HfTa2Sn (P21/m) by DFT-r2SCAN -> energy above hull 49 meV/atom, cohesive energy 6.57 eV/atom, states at Fermi level 0.57 per eV per atom, unenhanced Sommerfeld coefficient 5.36 mJ/(mol K²), density 13.58 g/cm³, formation energy with spin-orbit coupling -0.189 eV/atom